Compound, Space group, Case, Theory, Remark, Net magnetic moment [μB/atom]
Fe4Al3Ge, I4/mmm, -, DFT (r2SCAN), -, 0.0
Zr2MnFe, Fm-3m, -, DFT (r2SCAN), -, 0.9
AlTiNS2, Pm, -, r2SCAN+rVV10, the magnetic order is undecided, 0.0
MnHfSb2, P-3m1, -, hybrid DFT (HSE06), -, 1.2
Mn4FeRu3Ni4Ga4, P-43m, -, DFT (PBEsol), -, 1.0
ordered NaLi2Sb0.5As0.5, I41/amd, -, hybrid DFT (HSE06), -, 0.0
DyV2O6, P-31m, -, DFT (r2SCAN), -, 0.4
Si7C7H9, Cm, -, DFT (r2SCAN), -, 0.0
TaFe2Ni2Zn, P-4m2, superlattice period 2 + 2, mBEEF, -, 0.8
MnSbTe, P3m1, -, r2SCAN+rVV10, -, 0.0
HfZr4N6, Cmcm, -, DFT (r2SCAN), -, 0.0
Sr2CrNbO6, C2/m, "+3% [010] uniaxial strain, lateral dimensions fixed", r2SCAN+rVV10, not the ground state, 0.3